Calculated properties

[r²SCAN] GdRuPO in P4/nmm: net magnetic moment μ = 0.00 μ_B/atom
[r2SCAN+rVV10] rock-salt radium selenide in Fm3̄m: net magnetic moment μ = 0.00 μ_B/atom
[r²SCAN] rhombohedral Mg₂InSbO₆ in R3: net magnetic moment μ = 0.00 μ_B/atom
[r²SCAN] orthorhombic LiBaBr₂Cl in Cmcm: net magnetic moment μ = 0.00 μ_B/atom
[HSE] double perovskite strontium magnesium tungstate in I4/m: net magnetic moment μ = 0.00 μ_B/atom
[GGA-PBE] orthorhombic ZrVSi in Pnma: net magnetic moment μ = 0.00 μ_B/atom
[r²SCAN] CsNaCaSiO4 in I-4: net magnetic moment μ = 0.00 μ_B/atom
[r2SCAN+D4] Li3Ge4Cl11 in P-1: net magnetic moment μ = 0.00 μ_B/atom
[r2SCAN+rVV10] hexagonal Hf₅Pt₃B in P6₃/mcm: net magnetic moment μ = 0.00 μ_B/atom
[r²SCAN] Tm6Zn23 in Fm-3m (remark: 4f moments left out): net magnetic moment μ = 0.00 μ_B/atom
[r²SCAN] orthorhombic K₂PdBr₂F₂ in Cmmm: net magnetic moment μ = 0.00 μ_B/atom
[GGA-PBE] hexagonal U₅IrTe₃ in P6₃/mcm: net magnetic moment μ = 0.80 μ_B/atom